First-principles data

## Cu9NTe3 (Pm-3m, cubic)
DFT-PBEsol results
unit cell volume (Z = 1): 199.4 Å³

## MgCd4Zn3O8 (Pm)
SevenNet-0 (machine-learned potential) results
unit cell volume: 232.6 Å³
number of atoms in the cell: 16

## AlGa3As3Sb (Cm)
DFT-PBEsol results
unit cell volume: 773.8 Å³
number of formula units Z: 4

## KAs (P212121, orthorhombic)
r2SCAN+rVV10 results
cell volume V (16 atoms): 487.7 Å³
volume per atom: 30.48 Å³